We ran r²SCAN+D3 on amorphous GeSbTeS (atomic ratio Ge:Sb:Te:S = 35:7:31.9:26.1) (remark: a learned potential made the glass) and found that its ΔEf is -0.074 eV/atom.
When amorphous Si92Ti8 oxynitride with 33% N is calculated with DFT (r2SCAN) (remark: a learned potential made the glass), the ΔEf is -2.216 eV/atom.
When amorphous AsSe (atomic ratio As:Se = 48:52) is calculated with r²SCAN+D3 (remark: a learned potential made the glass), the ΔEf is -0.014 eV/atom.
When amorphous GeTe (atomic ratio Ge:Te = 32:68) is calculated with r²SCAN+D3 (remark: a learned potential made the glass), the ΔEf is 0.058 eV/atom.
When amorphous Si–Ta–O–N (30 at.% Si, 5.3 at.% Ta, 47.9 at.% O and 16.8 at.% N) is calculated with DFT (r2SCAN) (remark: a learned potential made the glass), the ΔEf is -2.331 eV/atom.
When amorphous Si–La–Al–Mg–O (12.4 at.% Si, 10.9 at.% La, 9.3 at.% Al, 6.2 at.% Mg and 61.2 at.% O) is calculated with DFT (r2SCAN) (remark: a learned potential made the glass), the ΔEf is -3.228 eV/atom.